DFT results

[DFT-r2SCAN] A15 Nb₃Al (No. 223): spin moment per Nb atom = 0.00 Bohr magnetons